Calculated properties

Within r2SCAN, Ho5Ir2 (space group C2/c) is found to have a states at the Fermi level of 0.85 per eV per atom.
orthorhombic SrIrZn (space group Imma) was studied in r2SCAN, where its states at the Fermi level equals 0.56 per eV per atom.
orthorhombic Au<sub>8</sub>Ga (space group Immm) was studied in r2SCAN, where its states at the Fermi level equals 0.29 per eV per atom.
Within r2SCAN, TbPtSi (space group Pnma) is found to have a states at the Fermi level of 0.42 per eV per atom.
Hf2Pd2Sn (space group P4/mbm) was studied in r2SCAN, where its states at the Fermi level equals 0.40 per eV per atom.
Within r2SCAN, LaMg2P2 (space group P-3m1) is found to have a states at the Fermi level of 0.33 per eV per atom.
Within r2SCAN, monoclinic Ca<sub>4</sub>Au<sub>5</sub>Ga<sub>3</sub> (space group Cm) is found to have a states at the Fermi level of 0.41 per eV per atom.
monoclinic TaTe<sub>2</sub> (tantalum(IV) telluride) (space group C2/m) was studied in r2SCAN+rVV10, where its states at the Fermi level equals 0.019 per eV per atom.